First-principles data

We ran r2SCAN+D3(BJ) on Zr3S2SeTe3 in R3, rhombohedral and found that its unit-cell volume (hexagonal axes, Z = 3) is 738.5 Å³ and its volume per atom is 27.35 Å³.
When InGa2As2Sb in Cm, monoclinic is calculated with MACE-MPA-0 (machine-learned potential), the unit-cell volume is 669.4 Å³ and the number of atoms in the cell is 24.
We ran r²SCAN on Li6SnGe2O9 in C2/m, monoclinic and found that its unit-cell volume (72 atoms) is 642.2 Å³ and its volume per atom is 8.920 Å³.
We ran PET-OMat-S (machine-learned potential) on NaCuGa2Te4 in I-42m, tetragonal and found that its unit-cell volume is 505.3 Å³ and its number of atoms in the cell is 16.
When CaIn2BaCl6 in R3, rhombohedral is calculated with PET-OMAD-S (machine-learned potential), the unit-cell volume (hexagonal axes, 30 atoms) is 981.5 Å³ and the volume per atom is 32.72 Å³.
When Sr2Sn3 in Immm, orthorhombic is calculated with r²SCAN, the unit-cell volume is 328.1 Å³ and the number of formula units Z is 2.
When ZrNbP in Pnma, orthorhombic is calculated with SevenNet-0 (machine-learned potential), the unit-cell volume (Z = 4) is 207.1 Å³.
We ran r2SCAN+SOC on RuRh in I41/amd, tetragonal and found that its unit-cell volume (8 atoms) is 108.9 Å³ and its volume per atom is 13.62 Å³.